Calculated properties

[r²SCAN + spin-orbit coupling] AgBa4Sb3O12 (Im-3m), electron transport (remark: The undoped crystal's own electrons and holes change the coefficient by 10 μV/K or more up to 10¹⁸ per cm³ at 600 K and up to 10¹⁹ at 900 K, and the second set's often at heavier doping and lower temperature too. Those values hang on the gap, and on giving electrons and holes the same relaxation time. r2SCAN usually makes a gap too narrow. HSE06 gives these bands a gap of 1.23 eV): Seebeck coefficient at 600 K and a carrier concentration of 1e+18 cm⁻³ = -295 uV/K, Seebeck coefficient at 600 K and a carrier concentration of 1e+19 cm⁻³ = -218 uV/K, Seebeck coefficient at 600 K and a carrier concentration of 1e+20 cm⁻³ = -74 uV/K
[r2SCAN] Ca3Ni7Sn2 (R-3m): volume-normalized absorption cross section of a small nanosphere in water (400–700 nm) = 23 μm²/μm³, volume-normalized absorption cross section of a small nanosphere in water (700–1350 nm) = 5.1 μm²/μm³
[r2SCAN] W5Mo intermetallic (C2/m): CIE 1976 lightness = 80, a* coordinate in CIELAB color space = -1, b* (CIELAB color) = 3, C* value in CIELAB color space = 3
[r2SCAN] Y2Cu3GaGe4 (P-4m2): formation energy from the elements = -0.5 eV/atom